Computed values

Within r²SCAN+U, Rb3CoO3 [P63/m] is found to have a basal-plane hole effective mass of 8.8 m₀.

Sc2Se3 (scandium(III) selenide) [R-3c] was studied in DFT (r2SCAN), where its basal-plane hole effective mass equals 0.66 m₀ and its c-axis hole effective mass equals 0.28 m₀.

Within r²SCAN+rVV10, CsNbS3 [P21/m] is found to have a hole effective mass along b of 0.48 m₀, a mh* (3° from a) of 1.6 m₀ and a hole eff. mass (3° from ab-plane normal) of 3.9 m₀.

Within DFT (r2SCAN), Ti2CoIrAs2 [Pm] is found to have a hole effective mass along b of 0.76 m₀, a mh* (2° from a) of 1.1 m₀ and a hole eff. mass (2° from ab-plane normal) of 14 m₀.

scheelite lutetium niobate [I41/a] was studied in DFT (r2SCAN), where its basal-plane hole effective mass equals 2.2 m₀ and its c-axis hole effective mass equals 6.4 m₀.

BaCrSn2F8 [P-1] was studied in r²SCAN+U+rVV10, where its hole effective mass along b equals 2.8 m₀ and its hole mass 17° off the c-axis equals 43 m₀.

RbLi2AsS4 [I-42m] was studied in DFT (r2SCAN), where its basal-plane hole effective mass equals 2.5 m₀ and its c-axis hole effective mass equals 2.9 m₀.

AgCu2HS2O10 [C2/m] was studied in DFT (r2SCAN), where its hole effective mass along b equals 3.2 m₀, its hole mass 12° off the c-axis equals 3.3 m₀ and its effective hole mass along a direction tilted 12° from the normal to the b–c plane equals 8.3 m₀.

Within DFT (r2SCAN), AgBi2CuO2S2 [P-4m2] is found to have a basal-plane hole effective mass of 0.65 m₀ and a c-axis hole effective mass of 2.0 m₀.

Within r²SCAN+rVV10, C13H9N5O2 [P-1] is found to have a hole eff. mass (17° from ab-plane normal) of 1.6 m₀, a hole effective mass mh* at 8° from [010] of 10 m₀ and an effective hole mass along a direction tilted 13° from the normal to the b–c plane of 21 m₀.

Within DFT (r2SCAN), BaMg3(P2O7)2 [P21/c] is found to have an effective mass of holes in a direction inclined at 16° to [101] of 4.3 m₀, an effective mass of holes in a direction inclined at 2° to [10−1] of 12 m₀ and a hole effective mass along b of 17 m₀.

Within DFT (r2SCAN), Ca9CdO10 [C2/m] is found to have an effective mass of holes in a direction inclined at 3° to [10−1] of 2.4 m₀, an effective mass of holes in a direction inclined at 3° to [101] of 3.5 m₀ and a hole effective mass along b of 7.1 m₀.

Ra2PuO2(PO4)2 [C2/m] was studied in DFT (r2SCAN), where its hole effective mass along b equals 6.6 m₀ and its hole eff. mass (27° from ab-plane normal) equals 10 m₀.

C18H34MgN4O14 [P-1] was studied in r²SCAN+rVV10, where its mh* (6° from a) equals 4.4 m₀ and its mh* (8° from b*) equals 15 m₀.

AcTeF [P63/mmc] was studied in r²SCAN+rVV10, where its basal-plane hole effective mass equals 0.99 m₀ and its c-axis hole effective mass equals 1.2 m₀.

Within r²SCAN+U+rVV10, CsTlMoBr6 [P-31c] is found to have a basal-plane hole effective mass of 8.4 m₀.

C28H16Br4N4 [P-1] was studied in r²SCAN+rVV10, where its effective hole mass along a direction tilted 18° from the normal to the b–c plane equals 3.5 m₀, its hole effective mass mh* at 19° from [010] equals 5.3 m₀ and its hole eff. mass (20° from ab-plane normal) equals 9.4 m₀.

SrPb2MnBr8 [P2/m] was studied in r²SCAN+U+rVV10, where its effective mass of holes in a direction inclined at 14° to [101] equals 0.56 m₀, its effective mass of holes in a direction inclined at 17° to [10−1] equals 1.7 m₀ and its hole effective mass along b equals 6.1 m₀.

Cs2PrBiS4 [P2/m] was studied in r²SCAN+rVV10, where its hole effective mass along [100] equals 0.30 m₀, its mh* (⊥ ab plane) equals 1.6 m₀ and its hole effective mass along b equals 1.9 m₀.

Within r²SCAN+rVV10, PrNdGeI2 [P3m1] is found to have a basal-plane hole effective mass of 0.77 m₀ and a c-axis hole effective mass of 7.5 m₀.

Within DFT (r2SCAN), ordered BaCd0.5Zn0.5AsF [P-4m2] is found to have a basal-plane hole effective mass of 0.36 m₀.

Within r²SCAN+rVV10, Rb2Cd3Cl8 [C2/m] is found to have a hole effective mass along b of 7.8 m₀ and a c-axis hole effective mass of 12 m₀.

Within r²SCAN+rVV10, HgZr2Br4 [C2/m] is found to have a hole eff. mass (3° from ab-plane normal) of 0.86 m₀, a hole effective mass along b of 1.0 m₀ and a mh* (3° from a) of 1.7 m₀.

Within r²SCAN+rVV10, CsNaPdAs2 [Cmcm] is found to have a c-axis hole effective mass of 0.24 m₀, a hole effective mass along b of 2.0 m₀ and a hole effective mass along [100] of 5.6 m₀.

Within DFT (r2SCAN), K2PuO3 [C2/m] is found to have a hole effective mass along b of 1.6 m₀ and a mh* (8° from a) of 11 m₀.

KCrF4 [Cmcm] was studied in r²SCAN+U, where its hole effective mass along b equals 45 m₀.

Within DFT (r2SCAN), Na4LiIO6 [C2/m] is found to have an effective mass of holes in a direction inclined at 11° to [101] of 2.5 m₀ and an effective mass of holes in a direction inclined at 10° to [10−1] of 3.8 m₀.

AgScTe2 [P-3m1] was studied in r²SCAN+rVV10, where its basal-plane hole effective mass equals 0.19 m₀ and its c-axis hole effective mass equals 0.59 m₀.

Within r²SCAN+U, Ba3GdFe2O9 [P3m1] is found to have a basal-plane hole effective mass of 1.8 m₀.

Within r²SCAN+rVV10, CdCON2H4Cl2 [P-1] is found to have a hole mass 15° off the c-axis of 8.0 m₀, a mh* (30° from a) of 20 m₀ and an effective mass of holes in a direction inclined at 20° to [1−10] of 31 m₀.

Within r²SCAN+rVV10, BaCdS2 [Pnma] is found to have a hole effective mass along [100] of 0.38 m₀, a c-axis hole effective mass of 4.5 m₀ and a hole effective mass along b of 4.6 m₀.

ordered CsI0.375Br0.625 [R-3m] was studied in r²SCAN+rVV10, where its basal-plane hole effective mass equals 5.3 m₀ and its c-axis hole effective mass equals 15 m₀.